DFT results

GaAl3As3Sb (Cm)
functional: PBEsol
unit cell volume: 387.6 Å³
number of atoms in the cell: 16

W3Nb2 (I4/mmm)
functional: revPBE
unit cell volume: 170.5 Å³
number of atoms in the cell: 10

LiCeNi4 (F-43m)
functional: r2SCAN
unit cell volume (Z = 4): 324.7 Å³

Ir3Rh (Pm-3m)
functional: PBEsol
cell volume V: 55.61 Å³
number of atoms in the cell: 4

FeCr4S8 (F-43m)
functional: r2SCAN
conventional cell volume: 954.7 Å³
number of formula units Z: 4

MgHg2Be2Se5 (I-4m2)
functional: r2SCAN
unit cell volume (Z = 2): 469.8 Å³
volume per atom: 23.49 Å³

K2MnP2S6 (P2_1/c)
functional: r2SCAN+rVV10
volume of the unit cell (Z = 2): 530.2 Å³
volume per atom: 24.10 Å³

MgBeSi2P4 (I-4)
functional: r2SCAN+rVV10
conventional cell volume (16 atoms): 298.6 Å³